Computed values

chalcopyrite BeSiN2 (I-42d, tetragonal), Si_{i}, in the growth that favours it most by r2SCAN with HSE06 band edges → formation energy (charge +1, Fermi level at VBM) 6.35 eV, formation energy (charge 0, Fermi level at VBM) 10.69 eV
DyMoO4Cl (C2/m, monoclinic), Mn_{Mo}, in the growth that favours it most by r2SCAN with HSE06 band edges (remark: further charges may be stable) → formation energy (charge +1, Fermi level at VBM) 2.38 eV, formation energy (charge 0, Fermi level at VBM) 3.15 eV, formation energy (charge -1, Fermi level at VBM) 4.75 eV, formation energy (charge -2, Fermi level at VBM) 8.16 eV, formation energy (charge -3, Fermi level at VBM) 12.17 eV
Ga8SbAs7 (F-43m, cubic), As_{i}, in the growth that favours it most by r2SCAN with HSE06 band edges → formation energy (charge +3, Fermi level at VBM) 3.92 eV, formation energy (charge +2, Fermi level at VBM) 3.75 eV, formation energy (charge +1, Fermi level at VBM) 3.74 eV, formation energy (charge -1, Fermi level at VBM) 4.52 eV
olivine-type Mg2GeSe4, V_{Se}, site 8d at 0.17 0.52 0.25, in the growth that favours it most by r2SCAN with HSE06 band edges (remark: further charges may be stable) → formation energy (charge +2, Fermi level at VBM) -0.06 eV, formation energy (charge +1, Fermi level at VBM) 0.65 eV, formation energy (charge 0, Fermi level at VBM) 1.41 eV
wurtzite ZnS (P63mc, hexagonal), Fe_{Zn}, in the growth that favours it most by r2SCAN with HSE06 band edges → formation energy (charge +1, Fermi level at VBM) -0.80 eV, formation energy (charge 0, Fermi level at VBM) 0.28 eV, formation energy (charge -1, Fermi level at VBM) 3.17 eV
LaV3O9 (P21/m), interstitial V, in the growth that favours it most by r2SCAN with HSE06 band edges (remark: further charges may be stable) → formation energy (charge +5, Fermi level at VBM) -8.21 eV, formation energy (charge +4, Fermi level at VBM) -6.74 eV, formation energy (charge +3, Fermi level at VBM) -4.89 eV, formation energy (charge +2, Fermi level at VBM) -2.73 eV, formation energy (charge +1, Fermi level at VBM) 0.26 eV, formation energy (charge 0, Fermi level at VBM) 3.16 eV
NaP15 (P-1, triclinic), C_{P}, site 2i at 0.02 0.44 0.34, in the growth that favours it most by r2SCAN+rVV10 with HSE06 band edges → formation energy (charge 0, Fermi level at VBM) 2.29 eV, formation energy (charge -1, Fermi level at VBM) 2.88 eV
K4Na2Si6O15 (C2/c, monoclinic), V_{Na}, in the growth that favours it most by r2SCAN with HSE06 band edges → formation energy (charge 0, Fermi level at VBM) 2.74 eV, formation energy (charge -1, Fermi level at VBM) 3.98 eV
Sb2Te3 (C2/m, monoclinic), O_{Te}, site 4i at 0.36 0 0.5, in the growth that favours it most by r2SCAN+rVV10 with HSE06 band edges (remark: further charges may be stable) → formation energy (charge +2, Fermi level at VBM) 0.88 eV, formation energy (charge 0, Fermi level at VBM) 0.71 eV, formation energy (charge -2, Fermi level at VBM) 1.71 eV
Mg2TaN3 (C2/m), Mg on Ta's site, in the growth that favours it most by r2SCAN with HSE06 band edges (remark: further charges may be stable) → formation energy (charge 0, Fermi level at VBM) 4.49 eV, formation energy (charge -1, Fermi level at VBM) 4.50 eV, formation energy (charge -2, Fermi level at VBM) 4.51 eV, formation energy (charge -3, Fermi level at VBM) 4.54 eV
MgPSeS2 (C2/m, monoclinic), N_{S}, in the growth that favours it most by r2SCAN+rVV10 with HSE06 band edges (remark: further charges may be stable) → formation energy (charge +1, Fermi level at VBM) 1.81 eV, formation energy (charge 0, Fermi level at VBM) 2.58 eV, formation energy (charge -1, Fermi level at VBM) 3.31 eV
Sc2Se2S (C2/m, monoclinic), Mg_{Sc}, site 2d at 0 0.5 0.5, in the growth that favours it most by r2SCAN with HSE06 band edges → formation energy (charge +1, Fermi level at VBM) 1.82 eV, formation energy (charge 0, Fermi level at VBM) 1.06 eV, formation energy (charge -1, Fermi level at VBM) 1.07 eV
Mg2TeSe (Cm, monoclinic), Se_{i}, in the growth that favours it most by r2SCAN+rVV10 with HSE06 band edges → formation energy (charge 0, Fermi level at VBM) 2.19 eV, formation energy (charge -1, Fermi level at VBM) 4.41 eV, formation energy (charge -2, Fermi level at VBM) 6.73 eV
alumotantite (AlTaO4), Ni_{Ta}, in the growth that favours it most by r2SCAN with HSE06 band edges (remark: further charges may be stable) → formation energy (charge +1, Fermi level at VBM) 3.05 eV, formation energy (charge 0, Fermi level at VBM) 4.25 eV, formation energy (charge -1, Fermi level at VBM) 5.44 eV, formation energy (charge -2, Fermi level at VBM) 7.17 eV, formation energy (charge -3, Fermi level at VBM) 9.49 eV
wurtzite AlAs (P63mc, hexagonal), As_{i}, in the growth that favours it most by r2SCAN with HSE06 band edges (remark: further charges may be stable) → formation energy (charge +3, Fermi level at VBM) 2.47 eV, formation energy (charge +2, Fermi level at VBM) 2.69 eV, formation energy (charge +1, Fermi level at VBM) 2.74 eV, formation energy (charge 0, Fermi level at VBM) 3.19 eV, formation energy (charge -1, Fermi level at VBM) 4.35 eV, formation energy (charge -2, Fermi level at VBM) 7.29 eV
LaSb3O9 (Cmcm, orthorhombic), O_{i}, in the growth that favours it most by r2SCAN with HSE06 band edges → formation energy (charge +1, Fermi level at VBM) 1.19 eV, formation energy (charge 0, Fermi level at VBM) 2.94 eV, formation energy (charge -2, Fermi level at VBM) 7.91 eV
BaBi2B4O10 (P21/c), N on O's site, site 4e at 0.13 0.66 0.4, in the growth that favours it most by r2SCAN with HSE06 band edges (remark: further charges may be stable) → formation energy (charge 0, Fermi level at VBM) 3.45 eV, formation energy (charge -1, Fermi level at VBM) 5.27 eV
Ca6GaN5 (P63/mcm, hexagonal), Si_{Ga}, in the growth that favours it most by r2SCAN with HSE06 band edges → formation energy (charge +1, Fermi level at VBM) -1.26 eV, formation energy (charge 0, Fermi level at VBM) 0.34 eV
YSc5N6 (C2/m, monoclinic), Y_{Sc}, site 4g at 0 0.33 0, in the growth that favours it most by r2SCAN with HSE06 band edges → formation energy (charge 0, Fermi level at VBM) 0.31 eV
ZnInGeAs3 (Cm), In vacancy, in the growth that favours it most by r2SCAN+rVV10 with HSE06 band edges (remark: further charges may be stable) → formation energy (charge +1, Fermi level at VBM) 1.90 eV, formation energy (charge -1, Fermi level at VBM) 2.14 eV, formation energy (charge -2, Fermi level at VBM) 2.95 eV, formation energy (charge -3, Fermi level at VBM) 3.38 eV
orthorhombic Y2TiO5 (Pnma, orthorhombic), Al_{Ti}, in the growth that favours it most by r2SCAN with HSE06 band edges → formation energy (charge -1, Fermi level at VBM) 2.60 eV
Al3O3N (R-3m), N on Al's site, site 6c at 0 0 0.37, in the growth that favours it most by r2SCAN with HSE06 band edges (remark: further charges may be stable) → formation energy (charge 0, Fermi level at VBM) 7.05 eV, formation energy (charge -1, Fermi level at VBM) 10.11 eV, formation energy (charge -2, Fermi level at VBM) 14.03 eV, formation energy (charge -3, Fermi level at VBM) 18.19 eV, formation energy (charge -4, Fermi level at VBM) 22.90 eV
LiNbO2 (R3m, rhombohedral), C_{O}, site 3a at 0 0 0.59, in the growth that favours it most by r2SCAN with HSE06 band edges → formation energy (charge -2, Fermi level at VBM) 4.36 eV
Ba3Bi2(PO4)4 (C2/c, monoclinic), Cl_{O}, site 8f at 0.07 0.09 0.05, in the growth that favours it most by r2SCAN with HSE06 band edges → formation energy (charge +1, Fermi level at VBM) -1.30 eV, formation energy (charge 0, Fermi level at VBM) 2.58 eV, formation energy (charge -1, Fermi level at VBM) 6.98 eV
rhombohedral Bi2Te3 (R-3m, rhombohedral), Sb_{Te}, site 6c at 0 0 0.21, in the growth that favours it most by r2SCAN+rVV10 with HSE06 band edges → formation energy (charge 0, Fermi level at VBM) 0.71 eV, formation energy (charge -1, Fermi level at VBM) 0.71 eV
Ba3CaSi2 (Ibam, orthorhombic), V_{Ca}, in the growth that favours it most by r2SCAN with HSE06 band edges (remark: further charges may be stable) → formation energy (charge +4, Fermi level at VBM) 1.81 eV, formation energy (charge +3, Fermi level at VBM) 1.58 eV, formation energy (charge +2, Fermi level at VBM) 1.69 eV, formation energy (charge +1, Fermi level at VBM) 1.98 eV, formation energy (charge -2, Fermi level at VBM) 2.03 eV
fergusonite YNbO4 (C2/c, monoclinic), Y_{i}, in the growth that favours it most by r2SCAN with HSE06 band edges (remark: further charges may be stable) → formation energy (charge +3, Fermi level at VBM) -5.73 eV, formation energy (charge +2, Fermi level at VBM) -2.34 eV, formation energy (charge +1, Fermi level at VBM) 1.44 eV
Ca3AlN3 (P21/c, monoclinic), V_{Al}, in the growth that favours it most by r2SCAN with HSE06 band edges (remark: further charges may be stable) → formation energy (charge +3, Fermi level at VBM) 0.72 eV, formation energy (charge +2, Fermi level at VBM) 1.94 eV, formation energy (charge +1, Fermi level at VBM) 3.10 eV, formation energy (charge 0, Fermi level at VBM) 4.36 eV, formation energy (charge -1, Fermi level at VBM) 6.26 eV, formation energy (charge -2, Fermi level at VBM) 7.67 eV
HfSnO4 (Cmmm), F on O's site, site 4h at 0.2 0 0.5, in the growth that favours it most by r2SCAN with HSE06 band edges (remark: further charges may be stable) → formation energy (charge +1, Fermi level at VBM) -2.57 eV, formation energy (charge -1, Fermi level at VBM) 6.03 eV
SrTiO3 (R-3c, rhombohedral), Cl_{O}, in the growth that favours it most by r2SCAN with HSE06 band edges (remark: further charges may be stable; By its imaginary polar vibration the perfect crystal would distort at 0 K, and these numbers are for the undistorted form) → formation energy (charge 0, Fermi level at VBM) 2.68 eV
In2AlSb3 (I-4m2, tetragonal), V_{Sb}, site 2c at 0 0.5 0.25, in the growth that favours it most by r2SCAN+rVV10 with HSE06 band edges (remark: further charges may be stable) → formation energy (charge +1, Fermi level at VBM) 1.84 eV, formation energy (charge 0, Fermi level at VBM) 2.16 eV, formation energy (charge -1, Fermi level at VBM) 2.35 eV, formation energy (charge -2, Fermi level at VBM) 3.26 eV, formation energy (charge -3, Fermi level at VBM) 4.16 eV
Bi7Ta3O18 (P1, triclinic), O_{i}, in the growth that favours it most by r2SCAN with HSE06 band edges (remark: further charges may be stable) → formation energy (charge 0, Fermi level at VBM) 2.30 eV